Crystal, Symmetry, System, Functional, Result, measured
copper(II) titanate (CuTiO₃), C2/m, -, "a learned potential, harmonic, on a structure that the potential relaxed and DFT didn't", ratio of the lowest phonon gap's upper edge to its lower (1 if there is no gap) by a learned potential 1; zero-point energy by a learned potential 69.8 meV per atom; vibrational entropy at 298 K by a learned potential 89.0 J/(mol K), -
HgTl, Pm-3m, -, r²SCAN, energy above hull 8 meV/atom; cohesive energy 1.29 eV/atom; states at Fermi level 0.53 per eV per atom; unenhanced Sommerfeld coefficient 2.50 mJ/(mol K²); density 11.94 g/cm³; formation energy with spin-orbit coupling 0.014 eV/atom, -
Y₂Te₄O₁₁, C2/c, -, r²SCAN, vibrational entropy (50 K) 32 J/(mol K); vibrational entropy (100 K) 109 J/(mol K); vibrational entropy (200 K) 260 J/(mol K); vibrational entropy (298 K) 382 J/(mol K); vibrational entropy (600 K) 639 J/(mol K); vibrational entropy (1000 K) 847 J/(mol K), -
Co₈Pt₃, C2/m, -, PBEsol+DMFT, electronic heat capacity coefficient γ 153.4 mJ/(mol K²), -
SnVO₄, I4₁md, -, r2SCAN+U, isochoric heat capacity (50 K) 11.4 J/(mol K); isochoric heat capacity (100 K) 39.0 J/(mol K); isochoric heat capacity (200 K) 84.6 J/(mol K); isochoric heat capacity (298 K) 110.4 J/(mol K); isochoric heat capacity (600 K) 137.4 J/(mol K); isochoric heat capacity (1000 K) 145.2 J/(mol K), -
La2Co2Zn, C2/c, -, r²SCAN, energy above hull 120 meV/atom; cohesive energy 3.80 eV/atom; states at Fermi level 0.58 per eV per atom; unenhanced Sommerfeld coefficient 6.85 mJ/(mol K²); density 7.54 g/cm³, -
Ti₂VCo₃H₅, P4/nmm, "double counting: fixed, bands: r2scan, kelvin: 600", r2SCAN+DMFT at 600 K with a fixed double counting, "magnetic ions' share of the states at the poorer edge of the gap by DMFT, taken as 0 if there is no gap or a wide band sets it 0.00 %; electronic heat capacity coefficient by DMFT 86 mJ/(mol K²)", -
yttrium oxytelluride (Y₂O₂Te), I4/mmm, -, PBEsol, lowest optical phonon at the zone centre (negative if imaginary) 72.35 cm⁻¹; mean linear thermal expansion coefficient at 300 K 12.24 10⁻⁶/K; thermal expansion coefficient across the c axis at 300 K 11.46 10⁻⁶/K; thermal expansion coefficient along the c axis at 300 K 13.78 10⁻⁶/K; mean Grüneisen parameter at 300 K 1.641; heat capacity at constant pressure at 300 K 108.35 J/(mol K), -
ordered Hf₀.₅Ti₀.₅N, P4/mmm, -, "r2SCAN, harmonic", ratio of the lowest phonon gap's upper edge to its lower (1 if there is no gap) by r2SCAN 1.46; zero-point energy by r2SCAN 63.8 meV per atom; vibrational entropy at 298 K by r2SCAN 39.8 J/(mol K), -
K₃NdAs₂S₈, C2/c, -, r2SCAN+rVV10, isochoric heat capacity (50 K) 115 J/(mol K); isochoric heat capacity (100 K) 210 J/(mol K); isochoric heat capacity (200 K) 291 J/(mol K); isochoric heat capacity (298 K) 319 J/(mol K); isochoric heat capacity (600 K) 342 J/(mol K); isochoric heat capacity (1000 K) 346 J/(mol K), -
Ni₃Al with Cu substituted for 5 of the 15 Ni atoms and Sn for 2 of the 5 Al atoms, -, -, r²SCAN, volume change on forming from the elements -10.2 %; heat of formation -0.266 eV/atom; energy above competing phases 0.039 eV/atom, -
CdSO₄·H₂O, P2₁/c, -, r²SCAN, isochoric heat capacity (50 K) 30.6 J/(mol K); isochoric heat capacity (100 K) 63.0 J/(mol K); isochoric heat capacity (200 K) 102.6 J/(mol K); isochoric heat capacity (298 K) 129.6 J/(mol K); isochoric heat capacity (600 K) 174.6 J/(mol K); isochoric heat capacity (1000 K) 196.2 J/(mol K), heat capacity = 134.6 J/(mol K) for CdSO4(H2O) (monoclinic)
NiRuRh, Imm2, -, r²SCAN, energy above hull 64 meV/atom; cohesive energy 5.41 eV/atom; states at Fermi level 0.99 per eV per atom; unenhanced Sommerfeld coefficient 7.02 mJ/(mol K²); density 11.53 g/cm³, -
Sr₆Os₂ON₆, R3̄, -, r²SCAN, energy above hull 0.0 meV/atom; cohesive energy 4.93 eV/atom; states at Fermi level 0.30 per eV per atom; unenhanced Sommerfeld coefficient 10.6 mJ/(mol K²); density 6.04 g/cm³; formation energy with spin-orbit coupling -1.026 eV/atom, -
Pd₃Ag₂Se₂, C2/m, -, r²SCAN, energy above hull 101 meV/atom; cohesive energy 3.46 eV/atom; states at Fermi level 0.38 per eV per atom; unenhanced Sommerfeld coefficient 6.30 mJ/(mol K²); density 9.29 g/cm³, -
PtPdSi, Pnma, -, PBEsol+DMFT, electronic heat capacity coefficient γ 1.395 mJ/(mol K²), -